Computed values

compound & space group & functional & remark & result \\
\hline
WCo2Zn & P4/mmm & SevenNet-l3i5 (machine-learned potential) & doubtful: it relaxed to a cell whose proportions differ from the given one's by over 8% & cell volume V 50.38 Å³; number of atoms in the cell 4 \\
Rb2LiIrCl6 & I4/m & PET-MAD-S 1.6 (machine-learned potential) & doubtful & volume of the unit cell (Z = 2) 485.4 Å³ \\